First-principles data

TaGa3 (I4/mmm) was studied in DFT-r2SCAN, where its density equals 10.41 g/cm^3, its energy above the convex hull of competing phases equals 5 meV atom⁻¹, its E_coh per atom equals 4.32 eV atom⁻¹ and its DOS(EF) equals 0.16 per eV per atom.

Within DFT-r2SCAN, LuCuOS (No. 129) is found to have a distance to the convex hull of 61 meV atom⁻¹, an E_coh per atom of 5.69 eV atom⁻¹ and a density of 8.17 g/cm^3.

Within DFT-HSE06, K6CdF8 (Fm-3m) is found to have a calculated bandgap energy of 6.8 eV.

Ni2Rh3O8 (C2/m) was studied in r2SCAN+U, where its plasma frequency equals 1.20 eV, its rms band velocity at the Fermi level equals 1.18 ×10⁵ m/s, its bulk resistivity × electron mean free path equals 44.7 ×10⁻¹⁶ Ω m², its min. plasma freq. equals 0.42 eV, its maximum plasma energy ħω_p equals 1.77 eV and its electrical resistivity times electron mean free path (ρ·λ) for transport along the best axis equals 23.8 ×10⁻¹⁶ Ω m².

A neutral In antisite on the Ca site in CaIn2Bi intermetallic (No. 123) (32-atom cell, from the pure elements) was studied in DFT-PBEsol, where its defect formation energy equals 2.0 eV.

Within r2SCAN+U+rVV10, CsTiSnBr6 (C2) is found to have a net spin moment of 0.1 μB per atom.

Within r2SCAN+rVV10, ordered In0.25Ga0.75Se (No. 186) is found to have a shear modulus G of 18.4 GPa, a Young's modulus (Y) of 46.1 GPa, a Poisson ratio of 0.25, a density of 5.17 g/cm^3, a K of 26.3 GPa and a universal anisotropy of 2.6.

Within r2SCAN+rVV10, glassy Si0.93Al0.07O0.122N1.229 (remark: a learned potential made the glass) is found to have a density of 3.02 g/cm^3.

SrFe2Ga9 (P6/mmm) was studied in DFT-r2SCAN, where its DOS(EF) equals 0.13 per eV per atom.

Within DFT-r2SCAN, BaLaPd4 (F-43m) is found to have a Ba 5d partial density of states at the Fermi level per eV per Ba atom of 0.49, a La 5d partial density of states at the Fermi level per eV per La atom of 0.78, a La 4f partial density of states at the Fermi level per eV per La atom of 0.065 and a Pd 4d partial density of states at the Fermi level per eV per Pd atom of 0.24.

Within DFT-HSE06, BeAs2 (C2/c) (at 8 GPa) is found to have a calculated Eg (direct) of 1.066 eV and a harmonic average of the effective mass of holes over crystal directions of 0.210 m_0.

Within DFT-HSE06, Mg4Zn4S7Se (No. 156) is found to have a CBM effective mass of 0.22 m_0.